Computed values

r2SCAN+rVV10 predicts that Rb2LiGaAs2 (Ibam) has a volume of the conventional unit cell of 635.8 Å³ and a number of formula units Z of 4. r2SCAN+rVV10 gives 3R delafossite YCuO2 a volume of the conventional unit cell (hexagonal axes) of 182.2 Å³ and a number of formula units Z of 3. r2SCAN+D3(BJ) predicts that the beryllium zinc iodide BeZnI4 (#23) has a volume of the conventional unit cell of 439.1 Å³, a number of atoms in the cell of 12 and a volume per atom of 36.59 Å³. DFT-r2SCAN gives the Ca-Rh-Ga compound CaRhGa3 (#107) a volume of the conventional unit cell (10 atoms) of 190.5 Å³. DFT-PBE predicts that the niobium zinc aluminum silicide Nb4Zn3Al6Si3 (#25) has a volume of the conventional unit cell (16 atoms) of 247.6 Å³. DFT-r2SCAN gives the Zr-Rh-Sn compound ZrRhSn (#190) a volume of the conventional unit cell (18 atoms) of 341.6 Å³. DFT-r2SCAN predicts that LiCdIn (Pmma) has a volume of the conventional unit cell (12 atoms) of 248.9 Å³. r2SCAN-L predicts that rock-salt yttrium antimonide has a volume of the conventional unit cell of 237.5 Å³, a number of atoms in the cell of 8 and a volume per atom of 29.68 Å³. r2SCAN+D3(BJ) gives YSeCl (#59) a volume of the conventional unit cell of 171.2 Å³ and a number of atoms in the cell of 6. rev-vdW-DF2 gives Cs3Li2CuSeS2 (Pmmn) a volume of the conventional unit cell (18 atoms) of 465.7 Å³. r2SCAN+U gives the copper vanadium oxide CuV5O12 (#5) a volume of the conventional unit cell (72 atoms) of 960.5 Å³ and a volume per atom of 13.34 Å³. r2SCAN+D3(BJ) predicts that C12H12Br4CuN2 (P-1) has a volume of the conventional unit cell of 374.5 Å³, a number of atoms in the cell of 31 and a volume per atom of 12.08 Å³. MACE-MPA-0 (machine-learned potential) gives the Pd-Pt-Sn compound PdPt2Sn4 (#8) a volume of the conventional unit cell (14 atoms) of 297.8 Å³. DFT-PBEsol predicts that the cadmium nitride Cd4N3 (#139) has a volume of the conventional unit cell (14 atoms) of 204.1 Å³ and a volume per atom of 14.58 Å³. r2SCAN+rVV10 gives the rubidium gold chloride RbAuCl3 (#14) a volume of the conventional unit cell of 569.8 Å³ and a number of atoms in the cell of 20. DFT-PBEsol predicts that the Cd-Ce-Cu compound CdCeCu2 (#194) has a volume of the conventional unit cell (8 atoms) of 148.8 Å³. r2SCAN+D4 predicts that antimony(III) telluride (#63) has a volume of the conventional unit cell of 608.2 Å³ and a number of atoms in the cell of 20. PET-OMAD-S (machine-learned potential) gives the scandium yttrium nitride ScYN2 (#141) a volume of the conventional unit cell (Z = 4) of 204.3 Å³. DFT-PBEsol gives the In-Sc-Ag-Pd compound In2ScAg2Pd (#139) a volume of the conventional unit cell of 449.5 Å³ and a number of formula units Z of 4. r2SCANh gives CuB6S3 (#210) a volume of the conventional unit cell of 2098 Å³ and a number of atoms in the cell of 160. DFT-PBEsol gives WCo (P-1) a volume of the conventional unit cell (Z = 2) of 50.76 Å³ and a volume per atom of 12.69 Å³. r2SCANh gives K8Ba3CdIr4O16 (#5) a volume of the conventional unit cell of 1123 Å³, a number of atoms in the cell of 64 and a volume per atom of 17.54 Å³. r2SCAN+rVV10 predicts that HgB2S4 (#148) has a volume of the conventional unit cell (hexagonal axes) of 1518 Å³ and a number of formula units Z of 9. r2SCAN+D4 predicts that Na6Si3OS8 (#14) has a volume of the conventional unit cell of 1547 Å³ and a number of formula units Z of 4. DFT-PBEsol predicts that MgCdHgO3 (Cm) has a volume of the conventional unit cell (Z = 4) of 359.5 Å³. r2SCAN+SOC predicts that HfZr2N (Immm) has a volume of the conventional unit cell of 144.8 Å³ and a number of atoms in the cell of 8. PET-OMAD-S (machine-learned potential) gives GaBAs2 (#115) a volume of the conventional unit cell of 71.23 Å³ and a number of formula units Z of 1. DFT-PBE predicts that Cd2SSe (#156) has a volume of the conventional unit cell of 111.7 Å³ and a number of formula units Z of 1. MACE-MPA-0 (machine-learned potential) predicts that the Hf-Fe-Pd compound HfFe4Pd (#216) has a volume of the conventional unit cell (24 atoms) of 329.2 Å³. DFT-r2SCAN predicts that the palladium titanium germanide Pd2TiGe (#139) has a volume of the conventional unit cell (8 atoms) of 119.5 Å³. DFT-r2SCAN predicts that SrCaNF (#160) has a volume of the conventional unit cell (hexagonal axes, 12 atoms) of 204.6 Å³. DFT-HSE06 gives BaCaSr2Cd4 (Pm) a volume of the conventional unit cell of 313.4 Å³ and a number of formula units Z of 1.